- monoclinic C<sub>24</sub>H<sub>10</sub>N<sub>2</sub>Na<sub>2</sub>O<sub>18</sub>Zn<sub>4</sub> in C2/m: r2SCAN+rVV10 energy above hull 176 meV/atom, cohesive energy 5.40 eV/atom, density 2.37 g/cm³
- Na3Tl2AcO6 in C2/m: r2SCAN energy above hull 68 meV/atom, cohesive energy 4.00 eV/atom, density 7.46 g/cm³, formation energy with spin-orbit coupling -1.658 eV/atom
- LiP4N7 in C2/c: r2SCAN energy above hull 0.0 meV/atom, cohesive energy 4.67 eV/atom, density 3.06 g/cm³
- orthorhombic Hf<sub>2</sub>MoO<sub>4</sub>(PO<sub>4</sub>)<sub>2</sub> in Pbcn: r2SCAN energy above hull 0.0 meV/atom, cohesive energy 6.37 eV/atom, density 4.45 g/cm³, formation energy with spin-orbit coupling -2.885 eV/atom
- cubic Ba<sub>2</sub>ZnH<sub>6</sub> in Fm-3m: r2SCAN energy above hull 38 meV/atom, cohesive energy 2.65 eV/atom, density 4.62 g/cm³
- monoclinic C<sub>13</sub>H<sub>12</sub>O<sub>2</sub>S<sub>2</sub> in P2<sub>1</sub>: r2SCAN+rVV10 energy above hull 184 meV/atom, cohesive energy 4.96 eV/atom, density 1.55 g/cm³
- monoclinic VF<sub>3</sub> (vanadium(III) fluoride) in P2<sub>1</sub>/c: r2SCAN+U energy above hull 41 meV/atom, density 3.60 g/cm³ [experiment: VF3 (hexagonal, R-3c): density = 3.363 g/cm³]
- monoclinic Sn<sub>2</sub>P<sub>2</sub>S<sub>6</sub> (tin thiohypodiphosphate) in C2/m: r2SCAN+rVV10 energy above hull 76 meV/atom, cohesive energy 3.60 eV/atom, density 3.21 g/cm³, formation energy with spin-orbit coupling -0.348 eV/atom [experiment: Sn2P2S6 (Pc): density = 3.54 g/cm³ (298 K)]
- Li3PdNp2S6 in C2/m: r2SCAN energy above hull 90 meV/atom, cohesive energy 4.44 eV/atom, density 5.56 g/cm³
- monoclinic Tl<sub>2</sub>YScTe<sub>4</sub> in P2/m: r2SCAN+rVV10 energy above hull 8 meV/atom, cohesive energy 4.06 eV/atom, density 6.70 g/cm³, formation energy with spin-orbit coupling -1.114 eV/atom
- Co3MnO8 in R-3m: r2SCAN+U+rVV10 energy above hull 175 meV/atom, density 4.95 g/cm³
- monoclinic AgCu<sub>2</sub>PdCl<sub>8</sub> in P2/m: r2SCAN+U+rVV10 energy above hull 48 meV/atom, density 3.82 g/cm³
- rhombohedral TbZnPO in R-3m: r2SCAN (remark: 4f levels left out) energy above hull 0.0 meV/atom, density 6.81 g/cm³
- C12H11CdN5O6 in P-1: r2SCAN+rVV10 energy above hull 439 meV/atom, cohesive energy 4.75 eV/atom, density 2.01 g/cm³
- trigonal NaCeMgBr<sub>6</sub> in P-31c: r2SCAN+U energy above hull 30 meV/atom, density 3.83 g/cm³
- monoclinic Bi<sub>4</sub>V<sub>2</sub>O<sub>11</sub> in Cm: r2SCAN energy above hull 17 meV/atom, cohesive energy 4.79 eV/atom, density 7.64 g/cm³, formation energy with spin-orbit coupling -1.758 eV/atom
- monoclinic AgSnTeO<sub>6</sub> in C2/c: r2SCAN energy above hull 40 meV/atom, cohesive energy 3.89 eV/atom, density 6.41 g/cm³, formation energy with spin-orbit coupling -1.057 eV/atom
- triclinic C<sub>6</sub>H<sub>14</sub>Cl<sub>2</sub>N<sub>2</sub>O<sub>2</sub>Zn in P-1: r2SCAN+rVV10 energy above hull 249 meV/atom, cohesive energy 4.00 eV/atom, density 1.70 g/cm³
- rhombohedral AuOCl (gold oxychloride) in R-3: r2SCAN energy above hull 0.0 meV/atom, cohesive energy 2.81 eV/atom, density 7.08 g/cm³, formation energy with spin-orbit coupling -0.320 eV/atom
- triclinic K<sub>4</sub>YPu<sub>3</sub>O<sub>12</sub> in P-1: r2SCAN+U energy above hull 34 meV/atom, density 6.29 g/cm³
- hexagonal KYbO<sub>2</sub> in P6<sub>3</sub>/mmc: r2SCAN energy above hull 0.0 meV/atom, cohesive energy 4.91 eV/atom, density 6.60 g/cm³, formation energy with spin-orbit coupling -2.803 eV/atom [experiment: KYbO2 (α-NaFeO2 type, R-3m): density = 6.61 g/cm³ (X-ray density)]
- trigonal Ba<sub>3</sub>NpZr<sub>2</sub>O<sub>9</sub> in P-3m1: r2SCAN+U energy above hull 19 meV/atom, density 6.87 g/cm³
- Tl3MnPa2S6 in C2/m: r2SCAN+rVV10 energy above hull 83 meV/atom, cohesive energy 4.75 eV/atom, density 7.34 g/cm³, formation energy with spin-orbit coupling -1.159 eV/atom
- tetragonal Rb<sub>2</sub>VBr<sub>2</sub>Cl<sub>4</sub> in I4/mmm: r2SCAN+U+rVV10 energy above hull 14 meV/atom, density 3.47 g/cm³